DFT results

We ran r²SCAN+U on Cs2NiPuO6 (C2/m, #12) and found that its mh* along b is 4.9 m₀ and its m* of holes at 3° from the normal to (001) is 18 m₀.